## Cs2HfF6 [P-3m1]
BEEF-vdW results
cell volume: 196.9 Å³
number of atoms in the cell: 9

## NdPtSb [#186]
DFT-PBEsol results
unit-cell volume: 140.2 Å³
number of formula units Z: 2

## TaPt [#51]
SevenNet-0 (machine-learned potential) results
conventional cell volume (Z = 2): 66.16 Å³

## Sc4C2SbTe [P-6m2]
vdW-DF2 results
cell volume (8 atoms): 154.8 Å³

## Pt [Fm-3m]
rev-vdW-DF2 results
volume of the unit cell (4 atoms): 61.84 Å³

## CaBi12BeTe21 [#146]
vdW-DF-cx results
conventional cell volume (hexagonal axes): 3492 Å³
number of atoms in the cell: 105
volume per atom: 33.26 Å³

## HfNi3 [P63/mmc]
DFT (r2SCAN) results
unit cell volume: 100.6 Å³
number of atoms in the cell: 8
volume per atom: 12.58 Å³

## Ho4Gd2Ni2Al [#71]
PBE+U results
volume of the conventional unit cell (36 atoms): 891.7 Å³
volume per atom: 24.77 Å³